Compound	Symmetry	Method	Volume of the unit cell (24 atoms) [Å³]
Mg2NbN3 (magnesium niobium nitride)	#14	r2SCAN meta-GGA	252.0